First-principles data

We ran r²SCAN on HfV₂B₆ (space group #191) and found that its energy above hull is 72 meV/atom, its cohesive energy is 6.67 eV/atom, its states at Fermi level is 0.33 per eV per atom, its unenhanced Sommerfeld coefficient is 7.11 mJ/(mol K²), its density is 7.47 g/cm³ and its formation energy with spin-orbit coupling is -0.801 eV/atom.

When Ruddlesden–Popper Sr3V2O7 (space group I4/mmm) (+2.4% uniaxial strain along [100]) is calculated with PBEsol+DMFT, the electronic heat capacity coefficient γ is 21.46 mJ/(mol K²).

We ran r²SCAN on Y₂RuAg (space group #123) and found that its energy above hull is 81 meV/atom, its cohesive energy is 4.67 eV/atom, its states at Fermi level is 0.51 per eV per atom, its unenhanced Sommerfeld coefficient is 4.84 mJ/(mol K²) and its density is 7.50 g/cm³.

When Zr2Rh2Ga3 (space group C2/m) is calculated with r²SCAN, the energy above hull is 50 meV/atom, the cohesive energy is 5.19 eV/atom, the states at Fermi level is 0.47 per eV per atom, the unenhanced Sommerfeld coefficient is 7.77 mJ/(mol K²) and the density is 8.46 g/cm³.

We ran r2SCAN+rVV10 on platinum sesquisulfide (Pt2S3) (space group #166) and found that its energy above hull is 77 meV/atom, its cohesive energy is 4.69 eV/atom, its states at Fermi level is 0.21 per eV per atom, its unenhanced Sommerfeld coefficient is 2.45 mJ/(mol K²), its density is 8.99 g/cm³ and its formation energy with spin-orbit coupling is -0.396 eV/atom.

We ran r²SCAN on FeGeOS (space group #29) and found that its isochoric heat capacity (50 K) is 24.4 J/(mol K), its isochoric heat capacity (100 K) is 50.4 J/(mol K), its isochoric heat capacity (200 K) is 77.6 J/(mol K), its isochoric heat capacity (298 K) is 88.0 J/(mol K), its isochoric heat capacity (600 K) is 96.4 J/(mol K) and its isochoric heat capacity (1000 K) is 98.4 J/(mol K).

When V₃IrGeSi₃ (space group #146) is calculated with PBEsol+DMFT, the electronic heat capacity coefficient γ is 16.048 mJ/(mol K²).

We ran r²SCAN on Ni₃Rh₇ (space group #12) and found that its energy above hull is 31 meV/atom, its cohesive energy is 5.17 eV/atom, its states at Fermi level is 1.09 per eV per atom, its unenhanced Sommerfeld coefficient is 25.7 mJ/(mol K²) and its density is 11.47 g/cm³.